Calculated properties

r2SCAN+rVV10 run on TlCmS2 [#166] finished: energy above hull = 0.0 meV/atom, cohesive energy = 4.78 eV/atom, density = 7.99 g/cm³, net moment = 0.00 μB per formula unit, formation energy with spin-orbit coupling = -1.562 eV/atom
r2SCAN+U run on langasite-type Ba3Fe3TaSi2O14 finished: highest phonon frequency = 1017 cm-1, highest longitudinal phonon frequency at gamma = 1005 cm-1, mean phonon frequency = 375 cm-1, Debye temperature of the mean phonon frequency = 719 K, widest phonon gap = 111 cm-1, zero point energy = 69.7 meV/atom
r2SCAN run on Hf2RuPdSb2 [#122], T = 600 K finished: frequency below which heat is carried (50%) = 58 cm-1, frequency below which heat is carried (90%) = 126 cm-1
HSE06 run on Zn2GeAs4(100) [#62], top layer As, then Zn2GeAs, from the bulk band edges finished: surface electron affinity = 4.21 eV
PBEsol run on CoCuF4 [#113], 2/2 SL finished: net magnetic moment = 0.67 μB/atom
OFR2 run on SrRh2As2 [P21/c], (100) surface, 8.4 Å film (remark: doubtful: it includes the strain energy of another functional's geometry) finished: surface energy = 0.89 J/m2
HSE06 run on CdAl4As2P2S [#6], +1.5% (001) biaxial strain finished: lattice constant a = 6.967 Å, lattice constant b = 4.023 Å, lattice constant c = 16.38 Å, density = 3.392 g/cm³, mean distance to the nearest neighbour = 2.401 Å, shortest distance from As to its first shell of neighbours = 2.450 Å
r2SCAN+U run on Ga2CrMoO6 [#15] finished: mean Bader basin volume (Ga) = 8.6 Å³, mean Bader basin volume (Cr) = 7.8 Å³, mean Bader basin volume (Mo) = 12.4 Å³, mean Bader basin volume (O) = 12.5 Å³
r2SCAN run on CdTe, phosphorus dopant on a tellurium site adjacent to a cadmium monovacancy (remark: the host may rearrange around P_Te–v_Cd(+1); the host may rearrange around P_Te–v_Cd(-1); P_Te–v_Cd can rearrange into a lower defect) finished: transition level above valence band (+1/-1) = 0.34 eV
r2SCAN run on FeCoB [#51] finished: electrons per atom (filled shells, Fe 3d) = 6.6, band centre from the Fermi level (filled shells, Fe 3d) = -3.53 eV, electrons per atom (filled shells, Co 3d) = 7.8, band centre from the Fermi level (filled shells, Co 3d) = -3.02 eV, electrons per atom (filled shells, B 2p) = 2.8, band centre from the Fermi level (filled shells, B 2p) = -5.09 eV
r2SCAN and HSE06 run on Co2MnSe4 [#227] finished: highest polar longitudinal frequency = 286 cm-1
r2SCAN+rVV10 with HSE06 band edges run on TlCuThSe3 [#63], thorium on the copper site finished: unpaired electrons (charge +3) = 0.00, unpaired electrons (charge +2) = 1, unpaired electrons (charge -3) = 2
r2SCAN run on ScRhPtAl [F-43m] finished: reflectance (450 nm) = 36 %, reflectance (550 nm) = 35 %, reflectance (633 nm) = 51 %, reflectance (650 nm) = 54 %
r2SCAN+rVV10 run on MnOCl(001) [#11] finished: surface energy = 0.12 J/m2
r2SCAN with HSE06 band edges run on crystalline TaC deposited on HfSiO4, with 4.5 interfacial O atoms per nm² (remark: a learned potential made the glass; doubtful) finished: hole barrier = 2.645 eV
r2SCAN run on La2MnN3 [#1] finished: states at the Fermi level per eV per atom of its element (La 5d) = 0.080, states at the Fermi level per eV per atom of its element (La 4f) = 0.022, states at the Fermi level per eV per atom of its element (Mn 3d) = 0.26, states at the Fermi level per eV per atom of its element (N 2p) = 0.070